r2SCAN+rVV10 shifted to the HSE06 gap predicts that AgCdCl5Rb2 [Cmc2_1, No. 36] has a refractive index n (λ → ∞) of 1.74, an optical dielectric constant of 3.03, a RI at 589 nm of 1.77, a birefringence in the long-wavelength limit of 0.012, a double refraction for 589 nm light of 0.014 and an Abbe number Vd of 37. r2SCAN shifted to the HSE06 gap gives GaInO6W [P-31c, No. 163] a refractive index n (λ → ∞) of 2.18, an optical dielectric constant of 4.76, a RI at 589 nm of 2.26, a birefringence in the long-wavelength limit of 0.093, a double refraction for 589 nm light of 0.099 and an Abbe number Vd of 21.